silver copper bromide AgCuBr2 (space group R-3m) by DFT-PBEsol → volume of the unit cell (hexagonal axes) 245.1 Å³, number of atoms in the cell 12, volume per atom 20.43 Å³
KBa2 (space group P63/mmc) by DFT (r2SCAN) → volume of the unit cell 907.1 Å³, number of atoms in the cell 12, volume per atom 75.59 Å³